First-principles data

r2SCAN meta-GGA gives half-Heusler ZrCoSb a cell volume of 223.2 Å³ and a number of atoms in the cell of 12.
r2SCAN+U gives Rb2GaCrCl6 (Fm-3m) a volume of the unit cell (40 atoms) of 1089 Å³.
PET-OMat-S+D3(BJ) (machine-learned potential) gives SrCa2O3 (P-3m1) a unit cell volume of 89.09 Å³ and a number of atoms in the cell of 6.
r2SCAN meta-GGA predicts that Cu3TiTa3O11 (C2221) has a cell volume of 828.0 Å³, a number of formula units Z of 4 and a volume per atom of 11.50 Å³.
r2SCAN+rVV10 predicts that Ga3AlSb4 (P-43m) has a cell volume V of 229.1 Å³ and a number of formula units Z of 1.
PET-OMat-S (machine-learned potential) gives Al3GaP4 (P-43m) a unit-cell volume (8 atoms) of 167.1 Å³.
r2SCAN meta-GGA predicts that Ca4La6IrPd39Al10 (Pmmm) has a unit cell volume (60 atoms) of 1004 Å³.
r2SCAN meta-GGA predicts that SrZr3CS5 (P-1) has a cell volume V of 414.2 Å³, a number of atoms in the cell of 20 and a volume per atom of 20.71 Å³.
DFT (PBEsol) gives SrCoNO2 (P4/mmm) a unit-cell volume of 54.59 Å³, a number of atoms in the cell of 5 and a volume per atom of 10.92 Å³.
r2SCAN+rVV10 predicts that Al6Sb4Te3 (R3) has a cell volume V (hexagonal axes, Z = 3) of 1172 Å³.
r2SCAN+U predicts that BaCu3Sn4O12 (Im-3) has a cell volume V (40 atoms) of 464.8 Å³ and a volume per atom of 11.62 Å³.
SevenNet-l3i5 (machine-learned potential) predicts that Sc3Ti2N3O4 (Immm) has a cell volume V (Z = 2) of 271.6 Å³.
DFT (PBE) gives K2NaBP2 (C2/m) a unit cell volume of 663.6 Å³ and a number of atoms in the cell of 24.
PBEsol+D3(BJ) predicts that MgAl2As2 (R-3m) has a unit cell volume (hexagonal axes, Z = 3) of 309.3 Å³.
r2SCAN meta-GGA predicts that VBO4 (C2221) has a unit cell volume of 329.5 Å³ and a number of atoms in the cell of 24.
r2SCAN+rVV10 predicts that La4N2SeS2 (C2/m) has a conventional cell volume (18 atoms) of 447.3 Å³.
r2SCAN meta-GGA predicts that AgHf2BO6 (P-1) has a cell volume V of 927.2 Å³, a number of formula units Z of 8 and a volume per atom of 11.59 Å³.
r2SCAN+rVV10 gives thorium selenite (C2/m) a cell volume of 351.2 Å³ and a number of formula units Z of 2.
DFT (PBE) predicts that Th2Os2I (P-6m2) has a conventional cell volume (5 atoms) of 142.2 Å³ and a volume per atom of 28.44 Å³.
r2SCAN meta-GGA predicts that Y5HfN6 (C2/m) has a unit cell volume of 335.8 Å³ and a number of formula units Z of 2.
r2SCAN meta-GGA gives Ti2ON2 (P1) a unit cell volume (40 atoms) of 419.2 Å³.
PBE0 gives Pr2Te4O11 (C2/c) a cell volume (68 atoms) of 1081 Å³.
rigid-ion Morse (force field) gives calcium magnesium oxide (P4/nmm) a volume of the unit cell (Z = 2) of 104.4 Å³ and a volume per atom of 13.05 Å³.
DFT (PBEsol) predicts that hexagonal molybdenum phosphide has a unit-cell volume (Z = 1) of 28.32 Å³ and a volume per atom of 14.16 Å³.
DFT (PBEsol) gives Zr2RhNiCu2Al2 (P-4m2) a cell volume (8 atoms) of 117.8 Å³ and a volume per atom of 14.72 Å³.
HSE06 hybrid DFT gives AlGa3C2O2 (Fmm2) a volume of the unit cell of 380.4 Å³ and a number of atoms in the cell of 32.
HSE06 hybrid DFT gives BiLaO3 (R3c) a unit cell volume (hexagonal axes) of 529.7 Å³ and a number of formula units Z of 6.
r2SCAN+rVV10 predicts that Hg2SiF5 (P21/m) has a cell volume V of 258.9 Å³ and a number of atoms in the cell of 16.
HSEsol predicts that CsTi3Bi5 (P6/mmm) has a unit-cell volume (Z = 1) of 270.3 Å³ and a volume per atom of 30.03 Å³.
r2SCAN+U gives ScMo7(P2O7)8 (P-1) a cell volume V of 1046 Å³, a number of formula units Z of 1 and a volume per atom of 13.07 Å³.
r2SCAN meta-GGA gives FeCo3 (Pm-3m) a unit cell volume (Z = 1) of 44.24 Å³ and a volume per atom of 11.06 Å³.
HSEsol gives HfV2O6 (Pbcn) a cell volume (Z = 4) of 355.7 Å³ and a volume per atom of 9.880 Å³.